{"compound": "Bi₄Te₅S", "space_group": "#8", "method": "r²SCAN+rVV10", "donor level depth E_C − E_D (hydrogenic model) [meV]": 0.8, "hydrogenic donor radius [Å]": 141.0, "static permittivity ε_s in the screened Coulomb potential of a point charge": 68.1}